Computed values

B₂CV₆ in R3̄, #148 | HSE (remark: doubtful: it includes the strain energy of another functional's geometry) | mixing energy relative to CV₂ and BV₂ in the P3̄m1 structure: 7.437 meV per atom